First-principles data

compound & symmetry & method & result \\
\hline
indium gold oxide InAuO & P4/mmm & DFT (PBEsol) & cell volume 51.30 Å³; number of atoms in the cell 3; volume per atom 17.10 Å³ \\
SeO2 & P212121 & r2SCAN+rVV10 & cell volume V (12 atoms) 171.7 Å³ \\
NbTeSe & P-3m1 & HSE06+D3(BJ) & volume of the unit cell 264.7 Å³; number of formula units Z 4 \\
indium tin gallium fluoride InSnGaF6 & P3 & DFT (LDA) & unit-cell volume (Z = 1) 126.6 Å³ \\
Heusler Rh2MnSn & Fm-3m & optB88-vdW & volume of the conventional unit cell 247.4 Å³; number of formula units Z 4 \\
La2GdPb9 & P-3m1 & SevenNet-l3i5 (machine-learned potential) & volume of the conventional unit cell (12 atoms) 365.0 Å³; volume per atom 30.42 Å³ \\
Bi2SeS2 & P3m1 & DFT (r2SCAN) & cell volume 142.8 Å³; number of formula units Z 1 \\
NaCl-type SnSb & - & SCAN & unit-cell volume (8 atoms) 228.2 Å³ \\
PrPdH4 & Cmcm & hybrid DFT (HSE06) & cell volume V (Z = 4) 245.0 Å³ \\
La7In & Fm-3m & MS0 & unit-cell volume (32 atoms) 1064 Å³; volume per atom 33.26 Å³ \\
Mg-Hf-Ni compound MgHf2Ni9 & P4/mmm & DFT (PBEsol) & unit cell volume (Z = 1) 145.5 Å³ \\
anatase TiO2 & I41/amd & PET-OMAD-S (machine-learned potential) & volume of the unit cell (Z = 4) 135.5 Å³ \\
ZrTiSe2S2 & P2/m & HSE06+D3 & unit cell volume 136.7 Å³; number of formula units Z 1 \\
Nb-Pt-Ni compound NbPt2Ni & I4/mmm & HISS & unit cell volume 113.7 Å³; number of atoms in the cell 8 \\
ZrCoCu4 & F-43m & MACE-MPA-0 (machine-learned potential) & conventional cell volume 318.6 Å³; number of formula units Z 4 \\
palladium gold indium antimonide Pd6Au3In2Sb & Immm & DFT (PBEsol) & volume of the unit cell (Z = 2) 394.9 Å³; volume per atom 16.45 Å³ \\